Computed values

[r2SCAN] tetragonal Sr₂MnP₂ (space group No. 129): net moment = 0.00 μB per atom